First-principles data

With r2SCAN, we obtain for V₂FePt₃ in Cmmm a resistivity times mean free path along worst axis of 38.1 ×10⁻¹⁶ Ω m².